First-principles data

1. ordered GaSe₀.₇₅S₀.₂₅ (P6₃mc, #186), carriers: electrons: HSE06 with spin-orbit coupling where it matters, at 300 K HSE06 electron DOS mass 1.22 mₑ